Simulation summary

r2SCAN+U run on NiSnO3 (space group R-3) finished: net spin moment = 0.00 μB per atom